Simulation summary

formula, symmetry, method, energy spacing of the two uppermost valence bands [eV]
C9H11AlN2, "C2/m, No. 12", r2SCAN+rVV10, 0.32